Simulation summary

r2SCAN+rVV10 gives TlHo3(AsO4)4 in No. 115 (remark: 4f moments left out) a net moment of 0.00 μB/formula unit.
r2SCANh gives LiCa7Si8Te8O48 in No. 1 a net moment of 1.00 μB/formula unit.
GGA-PBEsol predicts that Fe2PtPd in No. 123 has a net moment of 6.47 μB/formula unit.
r2SCANh predicts that K2Mn2V9O17 in No. 1 has a net moment of 7.00 μB/formula unit.
r2SCAN meta-GGA predicts that ScZrN in No. 187 has a net moment of 0.00 μB/formula unit.
r2SCAN meta-GGA predicts that CaCu2VF8 in I-4 (remark: another spin order may be lower) has a net moment of 1.00 μB/formula unit.
r2SCAN meta-GGA predicts that LiCu3Zr2O6 in No. 193 has a net moment of 0.00 μB/formula unit.
GGA-PBEsol predicts that FeMn2Si2 in Immm (remark: another spin order may be lower) has a net moment of 6.09 μB/formula unit.
r2SCAN+SOC gives CoAl in P6/mmm (remark: another spin order may be lower) a net moment of 1.33 μB/formula unit.
HSEsol gives RbCrF6 in No. 148 a net moment of 1.00 μB/formula unit.
WC predicts that L12 Fe3Ni in Pm-3m has a net moment of 6.10 μB/formula unit.
r2SCAN+rVV10 predicts that Sr4Se3S in No. 166 has a net moment of 0.00 μB/formula unit.